First-principles data

Within MACE-MPA-0 (machine-learned potential), monoclinic In$_{2}$MnSn$_{2}$S$_{6}$ (space group C2/m, no. 12) is found to have a G$_{Hill}$ of 20.13 GPa, a Hill Young's modulus E$_{H}$ of 52.23 GPa, a Voigt-Reuss-Hill Poisson ratio ν$_{VRH}$ of 0.297, a longitudinal wave velocity of the polycrystalline aggregate of 3.911 km/s, a polycrystalline transverse sound velocity of 2.100 km/s and a Debye temperature (elastic) of 243.3 K.